Calculated properties

At the r2SCAN+U level, FeAsO4 (space group P2/c) shows a conventional cell volume (Z = 2) of 116.3 Å³ and a volume per atom of 9.690 Å³. According to BEEF-vdW, Ta5WCN5 (space group P3m1) has a conventional cell volume of 131.8 Å³, a number of atoms in the cell of 12 and a volume per atom of 10.98 Å³. At the DFT (r2SCAN) level, CeRuGe5 (space group I4/mcm) shows a conventional cell volume (Z = 4) of 520.2 Å³. According to hybrid DFT (HSE06), AgZrPd2 (space group P63/mmc) has a conventional cell volume of 143.5 Å³, a number of atoms in the cell of 8 and a volume per atom of 17.94 Å³. At the r2SCAN+U level, TlPuO(AsO4) (space group C2/c) shows a conventional cell volume (32 atoms) of 537.0 Å³. At the MACE-MPA-0 (machine-learned potential) level, Sn3Ge12Pb (space group P3m1) shows a conventional cell volume (Z = 1) of 425.3 Å³. At the DFT (r2SCAN) level, Y2ZrIr4Ge3 (space group P-4m2) shows a conventional cell volume (Z = 1) of 184.9 Å³. According to PBE+D3(BJ), ordered K0.25Li1.75O (space group P-43m) has a conventional cell volume of 118.0 Å³, a number of atoms in the cell of 12 and a volume per atom of 9.835 Å³. At the DFT (PBEsol) level, AlFeO3 (space group R-3c) (remark: doubtful) shows a conventional cell volume (hexagonal axes) of 264.7 Å³, a number of atoms in the cell of 30 and a volume per atom of 8.825 Å³. According to rev-vdW-DF2, L10 AuCu (space group P4/mmm) has a conventional cell volume of 29.53 Å³ and a number of formula units Z of 1. At the DFT (PBE) level, ordered Si0.5Ge0.25Sn0.25 (space group Cm) shows a conventional cell volume (24 atoms) of 605.9 Å³. According to r2SCAN+rVV10, C22H26CdN8O6 (space group P-1) has a conventional cell volume of 565.7 Å³ and a number of formula units Z of 1. At the DFT (r2SCAN) level, Hf6CoAl2 (space group P-62m) shows a conventional cell volume (9 atoms) of 174.4 Å³. At the DFT-LDA level, Bi2O2Se (space group I4/mmm) shows a conventional cell volume (Z = 2) of 181.4 Å³. At the DFT (PBE) level, Al4SbAs2P (space group P-42m) shows a conventional cell volume of 195.0 Å³ and a number of formula units Z of 1. At the hybrid DFT (HSE06) level, Rb2TeBr4I2 (space group I4/m) shows a conventional cell volume (18 atoms) of 731.5 Å³. At the r2SCANh level, Cd4O2SeS (space group I-4) shows a conventional cell volume of 335.3 Å³, a number of atoms in the cell of 16 and a volume per atom of 20.96 Å³. According to SevenNet-l3i5 (machine-learned potential), Hf2NbAg (space group P4/mmm) (remark: doubtful: it relaxed to a cell whose proportions differ from the given one's by over 8%) has a conventional cell volume of 80.33 Å³ and a number of formula units Z of 1. At the PET-MAD-S 1.6 (machine-learned potential) level, ordered In0.5Ga0.5Sb (space group P3m1) shows a conventional cell volume (4 atoms) of 128.0 Å³. At the BEEF-vdW level, MgAu2ZnGa (space group P3m1) shows a conventional cell volume (Z = 1) of 98.04 Å³. According to PET-MAD-S 1.6 (machine-learned potential), δ-U2Ti has a conventional cell volume of 55.59 Å³, a number of formula units Z of 1 and a volume per atom of 18.53 Å³. According to DFT (PBEsol), Ga4AlInN6 (space group R3) has a conventional cell volume (hexagonal axes, 36 atoms) of 425.5 Å³. According to PET-OMat-S (machine-learned potential), CdZn3Se4 (space group Pm) has a conventional cell volume of 200.9 Å³, a number of formula units Z of 1 and a volume per atom of 25.12 Å³. At the DFT (PBEsol) level, Hf4In (space group Immm) shows a conventional cell volume of 214.9 Å³, a number of formula units Z of 2 and a volume per atom of 21.49 Å³.